Calculations on RuPt (space group P4/mmm) with PBEsol+DMFT yield a Sommerfeld coefficient γ of 7.434 mJ/(mol K²).
With DFT-r2SCAN, we obtain for La6ZnAl5 (space group Cmmm) an energy above the ground-state hull of 72 meV atom⁻¹, an E_coh per atom of 3.96 eV/atom, a DOS at E_F of 0.57 per eV per atom, a band value of the electronic specific heat coefficient of 16.1 mJ/(mol K²) and a mass density of 5.18 g cm⁻³.
With r2SCAN+U, we obtain for SrZnCoF6 (space group P-31c) a vibrational entropy at 50 K of 22.5 J/(mol K), a vibrational entropy at 100 K of 72.0 J/(mol K), a vibrational entropy at 200 K of 169.2 J/(mol K), a vibrational entropy at 298 K of 243.0 J/(mol K), a vibrational entropy at 600 K of 388.8 J/(mol K) and a vibrational entropy at 1000 K of 501.3 J/(mol K).
With r2SCAN+rVV10, we obtain for AgTe4Se7 (space group Cm) an energy above the ground-state hull of 93 meV atom⁻¹, an E_coh per atom of 2.62 eV/atom, a DOS at E_F of 0.33 per eV per atom, a band value of the electronic specific heat coefficient of 9.5 mJ/(mol K²), a mass density of 5.94 g cm⁻³ and a ΔE_f with SOC of 0.061 eV/atom.
With DFT-PBEsol, we obtain for zirconium monoboride (ZrB) (space group Cmcm) a lowest q = 0 optical phonon frequency ν_opt (minus sign if imaginary) of 216.0 cm⁻¹, a mean linear thermal expansivity at room temperature of 6.026 ppm/°C, a Grüneisen γ(300 K) of 1.273, a C_p(300 K) of 39.96 J/(mol K) and an entropy at 298.15 K of 38.46 J/(mol K).
Calculations on LiSrP (space group P6_3/mmc) with DFT-r2SCAN yield a vibrational entropy at 50 K of 7.8 J/(mol K), a vibrational entropy at 100 K of 27.0 J/(mol K), a vibrational entropy at 200 K of 61.2 J/(mol K), a vibrational entropy at 298 K of 86.4 J/(mol K), a vibrational entropy at 600 K of 135.6 J/(mol K) and a vibrational entropy at 1000 K of 173.1 J/(mol K).
With DFT-r2SCAN, we obtain for Mg2ZrPd3 (space group P-3m1) an energy above the ground-state hull of 8 meV atom⁻¹, an E_coh per atom of 4.27 eV/atom, a DOS at E_F of 0.56 per eV per atom, a band value of the electronic specific heat coefficient of 7.98 mJ/(mol K²) and a mass density of 7.53 g cm⁻³.
Calculations on amorphous Co51Fe29P20 with DFT-r2SCAN (remark: a learned potential made the glass) yield a vibrational entropy at 300 K of 3.39 k_B per atom and a zero-point energy (ZPE) of 40.1 meV atom⁻¹.
Calculations on Ti6As2O (space group C2/m) with DFT-r2SCAN yield an energy above the ground-state hull of 42 meV atom⁻¹, an E_coh per atom of 5.32 eV/atom, a DOS at E_F of 0.64 per eV per atom, a band value of the electronic specific heat coefficient of 13.50 mJ/(mol K²) and a mass density of 5.73 g cm⁻³.
Calculations on Ca3Pd3Sn (space group Cmcm) with DFT-r2SCAN yield an energy above the ground-state hull of 36 meV atom⁻¹, an E_coh per atom of 3.85 eV/atom, a DOS at E_F of 0.51 per eV per atom, a band value of the electronic specific heat coefficient of 8.47 mJ/(mol K²), a mass density of 5.69 g cm⁻³ and a ΔE_f with SOC of -0.735 eV/atom.
With PBEsol+DMFT, we obtain for PtNi7 (space group P-6m2) (under uniaxial strain of +1% in the [11-20] direction) a Sommerfeld coefficient γ of 137.60 mJ/(mol K²).
With PBEsol+DMFT, we obtain for CoCu (space group P63/mmc) a Sommerfeld coefficient γ of 34.10 mJ/(mol K²).
Calculations on NbSnAs (space group P4/nmm) with PBEsol+DMFT yield a Sommerfeld coefficient γ of 3.294 mJ/(mol K²).
With PBEsol+DMFT, we obtain for GdFeSi (space group P4/nmm) a Sommerfeld coefficient γ of 9.642 mJ/(mol K²).
With DFT-r2SCAN, we obtain for ScCoZn (space group Imma) an energy above the ground-state hull of 47 meV atom⁻¹, an E_coh per atom of 3.70 eV/atom, a DOS at E_F of 0.65 per eV per atom, a band value of the electronic specific heat coefficient of 4.59 mJ/(mol K²) and a mass density of 6.22 g cm⁻³.
Calculations on Rb3Sn4Cl12 (space group Im-3) with r2SCAN+rVV10 yield an energy above the ground-state hull of 84 meV atom⁻¹, an E_coh per atom of 3.23 eV/atom, a DOS at E_F of 0.14 per eV per atom, a band value of the electronic specific heat coefficient of 6.3 mJ/(mol K²), a mass density of 3.09 g cm⁻³ and a ΔE_f with SOC of -1.533 eV/atom.